Calculated properties

BeIn2Te4 in I-4 by derived from the RPA on the volume (on r2SCAN's orbitals) -> density (RPA) 5.67 g/cm3